DFT results

1. In6SbO12 (21-34) (#148), terminated by InO3 (out of In4SbO6), with InO (out of InO3), 2 O (out of InO3), In3SbO3 (out of In4SbO6) and InO3 beneath: r²SCAN out-of-plane displacement of outer oxygen atoms (positive away from the slab centre) -0.05 Å, out-of-plane displacement of outer indium atoms (positive away from the slab centre) -0.32 Å
2. sylvanite AgAuTe4 (21-2), Te-terminated, with Te and Ag2Au2Te4 beneath: r2SCAN+rVV10 out-of-plane displacement of outer tellurium atoms (positive away from the slab centre) -0.61 Å
3. ErTiSi (100) (#129), ErTiSi-terminated, with ErTiSi beneath: r²SCAN out-of-plane displacement of outer erbium atoms (positive away from the slab centre) -0.04 Å, out-of-plane displacement of outer titanium atoms (positive away from the slab centre) -0.08 Å, out-of-plane displacement of outer silicon atoms (positive away from the slab centre) -0.16 Å
4. Sc4Ir2Cu (R-3m), (0001) surface, ending in Sc over Ir: r²SCAN out-of-plane displacement of outer scandium atoms (positive away from the slab centre) -0.04 Å
5. K3GeO3(NH2) (#2), (010) face, K-terminated, with H beneath: r²SCAN out-of-plane displacement of outer potassium atoms (positive away from the slab centre) -0.15 Å
6. SrAl2Si2 (P-3m1), (0001) surface, ending in Al over Si: r²SCAN out-of-plane displacement of outer aluminum atoms (positive away from the slab centre) -0.19 Å
7. YPS (101) (#62), Y-terminated, with Y and S beneath: r²SCAN out-of-plane displacement of outer yttrium atoms (positive away from the slab centre) -0.34 Å
8. Y4Ge3 (I-43d), (100) surface, ending in half a plane of Ge over 2 Y: r²SCAN out-of-plane displacement of outer germanium atoms (positive away from the slab centre) -0.58 Å